DFT results

Calculations on rhombohedral GaPtO<sub>2</sub> (R-3m, rhombohedral) with r2SCAN meta-GGA yield a reflectance (450 nm) of 31 %, a reflectance (550 nm) of 27 %, a reflectance (633 nm) of 36 % and a reflectance (650 nm) of 38 %.
With r2SCAN meta-GGA, we obtain for tetragonal HfSc<sub>2</sub>Si<sub>2</sub> (P4/mbm, tetragonal) a reflectance (450 nm) of 43 %, a reflectance (550 nm) of 44 %, a reflectance (633 nm) of 46 % and a reflectance (650 nm) of 45 %.
With r2SCAN meta-GGA, we obtain for CaPt5Si3 (Cmcm) a reflectance (450 nm) of 45 %, a reflectance (550 nm) of 48 %, a reflectance (633 nm) of 52 % and a reflectance (650 nm) of 51 %.
With r2SCAN meta-GGA, we obtain for ScRh8 (I4/mmm) a reflectance (450 nm) of 69 %, a reflectance (550 nm) of 71 %, a reflectance (633 nm) of 76 % and a reflectance (650 nm) of 76 %.
With r2SCAN meta-GGA, we obtain for monoclinic RuNdSi<sub>2</sub> (P2<sub>1</sub>/m, monoclinic) a reflectance (450 nm) of 41 %, a reflectance (550 nm) of 44 %, a reflectance (633 nm) of 42 % and a reflectance (650 nm) of 42 %.
Calculations on tetragonal Zn<sub>4</sub>Ag<sub>5</sub>Mg (P4/mmm, tetragonal) with r2SCAN meta-GGA yield a reflectance (450 nm) of 60 %, a reflectance (550 nm) of 60 %, a reflectance (633 nm) of 74 % and a reflectance (650 nm) of 81 %.
Calculations on cubic Ir<sub>7</sub>Sc<sub>4</sub>Ge<sub>6</sub> (Im-3m, cubic) with r2SCAN meta-GGA yield a reflectance (450 nm) of 50 %, a reflectance (550 nm) of 53 %, a reflectance (633 nm) of 48 % and a reflectance (650 nm) of 47 %.
Calculations on cubic Zn<sub>4</sub>CrSc (F-43m, cubic) with r2SCAN meta-GGA yield a reflectance (450 nm) of 50 %, a reflectance (550 nm) of 63 %, a reflectance (633 nm) of 60 % and a reflectance (650 nm) of 60 %.